Simulation summary

Ag3Sn5 (space group Cm)
functional: PBEsol
unit cell volume (16 atoms): 371.4 Å³

NiCoC2O6 (space group R-3)
functional: PET-OMat-S (machine-learned potential)
unit cell volume (hexagonal axes, 30 atoms): 285.5 Å³
volume per atom: 9.518 Å³

Sc4Ni2Ru (space group R-3m)
functional: r2SCAN
unit cell volume (hexagonal axes): 372.5 Å³
number of formula units Z: 3

c-boron nitride
functional: MACE-MPA-0+D3(BJ) (machine-learned potential)
unit cell volume (Z = 4): 47.24 Å³
volume per atom: 5.904 Å³

Al2S2Te (space group C2/m)
functional: rVV10
unit cell volume (Z = 4): 491.3 Å³
volume per atom: 24.57 Å³

SiGe (space group P-6m2)
functional: GFN1-xTB (tight binding)
unit cell volume: 92.71 Å³
number of formula units Z: 2

antifluorite lithium selenide
functional: PBE+D3
unit cell volume: 200.9 Å³
number of formula units Z: 4

LiLaMo6Se6S2 (space group P1)
functional: r²SCAN+rVV10
unit cell volume (16 atoms): 316.0 Å³

In2BP3O12 (space group P63/m)
functional: HSEsol
unit cell volume (Z = 2): 450.0 Å³

Pb2Sn2MgSe5 (space group R3m)
functional: r2SCAN
unit cell volume (hexagonal axes): 806.1 Å³
number of formula units Z: 3

MnSbO4 (space group I41md)
functional: r2SCAN
unit cell volume: 264.2 Å³
number of atoms in the cell: 24

quartz-type boron arsenate (space group P3121)
functional: HSE06
unit cell volume: 188.8 Å³
number of atoms in the cell: 18